Ag₂In₂S₃Se (C2, monoclinic) by r²SCAN+rVV10 => rms displacement along one axis at 298 K (Ag) 0.202 Å, rms displacement along one axis at 298 K (In) 0.133 Å, rms displacement along one axis at 298 K (Se) 0.143 Å, rms displacement along one axis at 298 K (S) 0.140 Å
H₃O₃Pr (P6₃/m, hexagonal) by r2SCAN meta-GGA => rms displacement along one axis at 298 K (Pr) 0.080 Å, rms displacement along one axis at 298 K (O) 0.104 Å, rms displacement along one axis at 298 K (H) 0.200 Å
O₇P₂V (C2/c, monoclinic) by r²SCAN+U => rms displacement along one axis at 298 K (V) 0.080 Å, rms displacement along one axis at 298 K (P) 0.079 Å, rms displacement along one axis at 298 K (O) 0.102 Å
Ho₃PrS₆ (P2₁/m, monoclinic) by r2SCAN meta-GGA => rms displacement along one axis at 298 K (Pr) 0.080 Å, rms displacement along one axis at 298 K (Ho) 0.084 Å, rms displacement along one axis at 298 K (S) 0.086 Å
Al₂BaO₈Si₂ (P2₁/c, monoclinic) by r2SCAN meta-GGA => rms displacement along one axis at 298 K (Ba) 0.093 Å, rms displacement along one axis at 298 K (Al) 0.075 Å, rms displacement along one axis at 298 K (Si) 0.073 Å, rms displacement along one axis at 298 K (O) 0.098 Å
ZnInAlSe4 (I-4) by r²SCAN+rVV10 => rms displacement along one axis at 298 K (Zn) 0.117 Å, rms displacement along one axis at 298 K (In) 0.109 Å, rms displacement along one axis at 298 K (Al) 0.107 Å, rms displacement along one axis at 298 K (Se) 0.106 Å
CaO₉P₂V₂ (Pnma, orthorhombic) by r²SCAN+U => rms displacement along one axis at 298 K (Ca) 0.097 Å, rms displacement along one axis at 298 K (V) 0.067 Å, rms displacement along one axis at 298 K (P) 0.071 Å, rms displacement along one axis at 298 K (O) 0.097 Å
Ag₂S₆Sc₂Ti (P3̄1m, trigonal) by r2SCAN meta-GGA => rms displacement along one axis at 298 K (Ag) 0.186 Å, rms displacement along one axis at 298 K (Sc) 0.093 Å, rms displacement along one axis at 298 K (Ti) 0.105 Å, rms displacement along one axis at 298 K (S) 0.092 Å
Ca₅N₂S₂ (C2/m, monoclinic) by r2SCAN meta-GGA => rms displacement along one axis at 298 K (Ca) 0.096 Å, rms displacement along one axis at 298 K (N) 0.092 Å, rms displacement along one axis at 298 K (S) 0.092 Å
matlockite-type BaBrF (P4/nmm) by r²SCAN+rVV10 => rms displacement along one axis at 298 K (Ba) 0.100 Å, rms displacement along one axis at 298 K (Br) 0.118 Å, rms displacement along one axis at 298 K (F) 0.115 Å
double perovskite AlH₆K₂Na by r2SCAN meta-GGA => rms displacement along one axis at 298 K (K) 0.126 Å, rms displacement along one axis at 298 K (Na) 0.121 Å, rms displacement along one axis at 298 K (Al) 0.095 Å, rms displacement along one axis at 298 K (H) 0.172 Å
TiMnNiAl (F-43m) by r2SCAN meta-GGA => rms displacement along one axis at 298 K (Ti) 0.058 Å, rms displacement along one axis at 298 K (Mn) 0.057 Å, rms displacement along one axis at 298 K (Ni) 0.060 Å, rms displacement along one axis at 298 K (Al) 0.063 Å
Ca6Sn2Ge (P-62m) by r2SCAN meta-GGA => rms displacement along one axis at 298 K (Ca) 0.117 Å, rms displacement along one axis at 298 K (Sn) 0.107 Å, rms displacement along one axis at 298 K (Ge) 0.111 Å
CoF₆Ir (R3̄, rhombohedral) by r²SCAN+U => rms displacement along one axis at 298 K (Co) 0.091 Å, rms displacement along one axis at 298 K (Ir) 0.081 Å, rms displacement along one axis at 298 K (F) 0.115 Å
coldwellite (Ag₂Pd₃S) by r2SCAN meta-GGA => rms displacement along one axis at 298 K (Pd) 0.115 Å, rms displacement along one axis at 298 K (Ag) 0.119 Å, rms displacement along one axis at 298 K (S) 0.094 Å
AgCa₂CuF₈ (P1̄, triclinic) by r2SCAN meta-GGA => rms displacement along one axis at 298 K (Ag) 0.097 Å, rms displacement along one axis at 298 K (Ca) 0.089 Å, rms displacement along one axis at 298 K (Cu) 0.103 Å, rms displacement along one axis at 298 K (F) 0.114 Å